At the r²SCAN level, a (110) slab of tetragonal TaTiGaO₆ (P4₂nm) shows a surface ionization energy of 7.9 eV. According to HSE06, a (001) slab of orthorhombic AsPO₅ (P2₁2₁2₁) (outermost layer 2 O, subsurface As, from the bulk band edges) has a surface ionization energy of 11.3 eV. At the HSE06@PBE level, a sheet of rhombohedral InSe (2 layers) shows a surface ionization energy of 6.0 eV. According to HSE06, a (0001) slab of delafossite AgYbO₂ (outermost layer half a plane of Ag, subsurface O, from the bulk band edges) has a surface ionization energy of 4.8 eV. According to HSE06, the (010) surface of Zn2TeSe (Cm) (ending in Zn2TeSe over Zn2TeSe, from the bulk band edges) has a surface ionization energy of 5.8 eV. At the r²SCAN level, the (11-3) surface of ZnBeSe2 (Cm) (ending in ZnBeSe over Se, from the bulk band edges) shows a surface ionization energy of 5.9 eV. At the GGA-PBEsol level, a (010) slab of monoclinic La₂I₅ (P2₁/m) (8.6 Å film) shows a surface ionization energy of 3.6 eV. At the r²SCAN level, a (201̄) slab of monoclinic Nb₂Mg₃O₈ (C2/m) (outermost layer Mg₂O₂, subsurface O, from the bulk band edges) shows a surface ionization energy of 6.3 eV. According to r2SCAN+rVV10, a (101) slab of tetragonal GaTlAs₂ (I4̄2d) has a surface ionization energy of 4.7 eV. According to r²SCAN, a (001) slab of tetragonal CuAg₂AsS₄ (I4̄) (outermost layer Cu (out of AgCu), subsurface 2 S, from the bulk band edges) has a surface ionization energy of 5.4 eV. According to r2SCAN+rVV10, a (0001) slab of rhombohedral NdOF (remark: 4f levels left out) has a surface ionization energy of 6.3 eV. At the HISS+SOC level, the (100) surface of CsRb4Br5 (I4/mmm) (9.8 Å film) shows a surface ionization energy of 6.5 eV. According to r²SCAN, a (001) slab of matlockite-type GdOCl has a surface ionization energy of 7.7 eV. According to HISS, the (11-20) surface of CaSb (R3m) (9.7 Å film) has a surface ionization energy of 4.2 eV. At the HSE06 level, the (100) surface of BaY2PtO5 (P4/mbm) (ending in Y over 2 O, from the bulk band edges) shows a surface ionization energy of 4.4 eV. According to HSE06, a (101̄0) slab of hexagonal LiEu₄C₃N₆I₃ (P6₃/mmc) (outermost layer I, subsurface 2 Eu, from the bulk band edges) has a surface ionization energy of 3.1 eV. At the GGA-PBEsol level, a (110) film of FeP₄ (about 9 Å thick, with Sb for the outermost P) shows an ionization energy of 4.5 eV. According to r²SCAN, a (001) slab of monoclinic FeCaBaN₂ (C2/m) has a surface ionization energy of 1.4 eV.